Calculated properties

We ran PBEsol on the neutral H interstitial in niobium tungsten iridium oxide (NbWIrO$_9$) (space group No. 143) (36-atom cell, from the pure elements) and found that its formation energy E$_f$ is -1.77 eV.
When a neutral Mg self-interstitial in magnesium nickel oxide (Mg$_6$NiO$_8$) (space group No. 225) (30-atom cell, from the pure elements) is calculated with r2SCAN (remark: doubtful), the formation energy E$_f$ is -4.58 eV.
We ran r²SCAN+rVV10 on a neutral Ni vacancy (5-fold site) in MgLa2Ni3Sb4 (space group P-4m2) (30-atom cell, from the pure elements) (remark: doubtful: it includes the strain energy of another functional's geometry) and found that its formation energy E$_f$ is 0.40 eV.
We ran MACE-MPA-0 (machine-learned potential) on a neutral Mg self-interstitial in Mg$_5$Y$_3$ intermetallic (space group No. 65) (32-atom cell, Y-rich) and found that its formation energy E$_f$ is 1.87 eV.
We ran PET-OMat-S (machine-learned potential) on neutral antisite Ag on the Cu sublattice in AgCu$_4$In intermetallic (space group No. 216) (24-atom cell, from the pure elements) and found that its formation energy E$_f$ is 0.39 eV.
When the neutral B interstitial in Mo$_2$RhPt intermetallic (space group No. 123) (32-atom cell, from the pure elements) is calculated with r²SCAN-L (remark: doubtful: it includes the strain energy of another functional's geometry), the formation energy E$_f$ is 0.98 eV.
We ran r²SCAN+SOC on a neutral Sc vacancy in ScIr2In (space group P4/mmm) (32-atom cell, from the pure elements) and found that its formation energy E$_f$ is 4.99 eV.
When a neutral Sr self-interstitial in Sr$_5$Ag$_3$ intermetallic (space group No. 69) (32-atom cell, Sr-rich) is calculated with PBEsol, the formation energy E$_f$ is 1.57 eV.
We ran PBEsol on neutral antisite Ge on the Nb sublattice (site 2 of 4) in Ti$_2$Nb$_8$Ge$_3$Si$_3$ (space group No. 1) (32-atom cell, from the pure elements) and found that its formation energy E$_f$ is 1.77 eV.
We ran r²SCAN+SOC on a neutral Mo vacancy (next to 2 Ta and 6 W) in TaW$_5$Mo$_6$ intermetallic (space group No. 71) (24-atom cell, from the pure elements) (remark: doubtful: it includes the strain energy of another functional's geometry) and found that its formation energy E$_f$ is 3.66 eV.
When a neutral Hg vacancy in Ag2HgGeS4 (space group Pc) (Hg-rich) is calculated with r2SCAN, the formation energy E$_f$ is 1.94 eV.
We ran r2SCAN on a neutral P vacancy in tetragonal YPO$_4$ (P-rich) and found that its formation energy E$_f$ is 14.03 eV.
When a neutral Zn vacancy (site 5 of 6) in cadmium zinc telluride (CdZn$_6$Te$_7$) (space group No. 160) (42-atom cell, from the pure elements) is calculated with PET-OMAD-S (machine-learned potential), the formation energy E$_f$ is 2.14 eV.
We ran optB88-vdW on a neutral Zn self-interstitial in Cd$_2$Zn$_4$S$_3$Se$_3$ (space group No. 156) (48-atom cell, from the pure elements) (remark: doubtful: it includes the strain energy of another functional's geometry) and found that its formation energy E$_f$ is 2.22 eV.
We ran AM05 on a neutral O vacancy (next to 2 Hf and 1 Nb) in titanium hafnium niobium oxide (TiHf$_2$NbO$_8$) (space group No. 65) (24-atom cell, from the pure elements) (remark: doubtful: it includes the strain energy of another functional's geometry) and found that its formation energy E$_f$ is 6.55 eV.
When a neutral As-on-Al antisite (site 1 of 3) in Ga2Al3As4Sb (space group Imm2) (30-atom cell, from the pure elements) is calculated with LDA (remark: doubtful: it includes the strain energy of another functional's geometry), the formation energy E$_f$ is 2.19 eV.
When a neutral Cl vacancy (site 2 of 2) in KNa2LaCl6 (space group R3) (30-atom cell, from the pure elements) is calculated with BLYP (remark: doubtful: it includes the strain energy of another functional's geometry), the formation energy E$_f$ is 4.21 eV.
When a neutral Ir vacancy in iridium germanide (IrGe$_2$) (space group No. 225) (24-atom cell, Ge-rich) is calculated with LDA (remark: doubtful: it includes the strain energy of another functional's geometry), the formation energy E$_f$ is 1.43 eV.
When a neutral O vacancy in mercury chromium oxide (HgCrO$_4$) (space group No. 63) (site 8g at 0.24 0.47 0.25, O-rich) is calculated with r2SCAN, the formation energy E$_f$ is 2.55 eV.
We ran r²SCAN+rVV10 on a neutral Cu vacancy in Cu2SO4 (space group Fddd) (Cu-rich) and found that its formation energy E$_f$ is -0.23 eV.
When neutral antisite Cu on the Ag sublattice in W$_2$Ag$_2$CuAl$_3$ intermetallic (space group No. 99) (32-atom cell, from the pure elements) is calculated with MACE-MPA-0 (machine-learned potential), the formation energy E$_f$ is -1.16 eV.
When a neutral Al vacancy (12-fold site) in cobalt aluminum silicide (CoAl$_6$Si$_2$) (space group No. 157) (27-atom cell, from the pure elements) is calculated with optB86b-vdW (remark: doubtful: it includes the strain energy of another functional's geometry), the formation energy E$_f$ is 1.50 eV.
We ran r2SCAN on a neutral Sr vacancy in Sr$_2$P$_2$S$_6$ (space group No. 14) (Sr-rich) and found that its formation energy E$_f$ is 8.24 eV.
We ran HSE06 on a neutral Cs interstitial in Cs2AuBi (space group Cmcm) (32-atom cell, from the pure elements) (remark: doubtful: it includes the strain energy of another functional's geometry) and found that its formation energy E$_f$ is 1.59 eV.